Calculated properties

At the the study of a defect (r2SCAN, against HSE06's band edges, with one trapped carrier's self-interaction removed) level, the Li_Mg defect in tetragonal CuMg₈Zn₆AlSe₁₆ (space group I4̄2m, no. 121) shows an E_f(defect) at EF = (EV + EC)/2 for the most favorable chemical potentials of 0.13 eV.
According to the study of a defect (r2SCAN+rVV10, against HSE06's band edges, with one trapped carrier's self-interaction removed), Na on Cd's site in MgCd3I8 (space group P63mc) has an E_f(defect) at EF = (EV + EC)/2 for the most favorable chemical potentials of 0.86 eV.